First-principles data

r2SCAN meta-GGA predicts that ordered CoGe0.5Si0.5 (Pmn2_1, No. 31) has a total magnetic moment per atom of 0.24 μB per atom.
a calculation of effective masses (r2SCAN on HSE06's structure, without spin-orbit coupling) predicts that MgThS3 (Cmcm, No. 63) has an average hole effective mass of 0.50 m0, an electron density-of-states effective mass of 1.11 m0, a m*_e along the lightest axis of 0.98 m0, an electron effective mass in the heaviest direction of 1.16 m0, a CB to CB+1 separation ΔE at the CBM k-point of 0.79 eV and a density-of-states mass m_d* for holes calculated with r2SCAN of 0.62 m0.
r2SCAN+rVV10 predicts that Rb5I3BrCl (R3m) has a theoretical minimum direct band gap of 4.33 eV.
HSE06 hybrid DFT predicts that ThTiGeO6 (Cm, No. 8) has a theoretical minimum direct band gap of 5.12 eV, a ρ_calc of 6.59 g cm⁻³ and a ΔE vs. competing phases of 53 meV atom⁻¹.